Simulation summary

PET-OMat-S (machine-learned potential) gives Bi₂O₂Se (bismuth oxyselenide) (space group I4/mmm) a cell volume V (Z = 2) of 190.6 Å³.

MACE-MPA-0 (machine-learned potential) predicts that In₂CuPtTi₂ (space group P6̄m2) has a unit cell volume of 102.9 Å³, a number of formula units Z of 1 and a volume per atom of 17.15 Å³.

DFT-HSE06 predicts that BaCa4Se5 (space group C2/m) has a unit-cell volume of 565.1 Å³, a number of formula units Z of 2 and a volume per atom of 28.26 Å³.

DFT-r2SCAN predicts that CsBe₂(BO₃)F₂ (cesium beryllium borate fluoride) (space group R32) has a cell volume V (hexagonal axes, Z = 3) of 367.7 Å³ and a volume per atom of 13.62 Å³.

DFT-PBE predicts that orthorhombic copper cadmium germanium sulfide has a unit cell volume (Z = 2) of 326.2 Å³.

DFT-PBE predicts that In₉Mn₄Y₁₁ (space group Cmmm) has a conventional cell volume of 1188 Å³ and a number of formula units Z of 2.

DFT-r2SCAN gives RuYCa₂O₆ (space group Pc) a cell volume V of 252.4 Å³ and a number of formula units Z of 2.

r2SCAN+rVV10 predicts that CsSb2S4 (space group P-1) has a unit cell volume (Z = 2) of 394.1 Å³.

DFT-r2SCAN predicts that CrInTe₂ (space group P3̄m1) has a unit-cell volume (4 atoms) of 112.6 Å³.

mBEEF predicts that VCu₂AuSe₄ (space group P4̄2m) has a unit cell volume of 185.6 Å³ and a number of atoms in the cell of 8.

r2SCAN0 predicts that Ga5P3AsSb (space group R3m) has a conventional cell volume (hexagonal axes) of 661.7 Å³ and a number of atoms in the cell of 30.

DFT-PBE predicts that SbB3O6 (space group Cc) has a volume of the unit cell of 990.4 Å³ and a number of atoms in the cell of 40.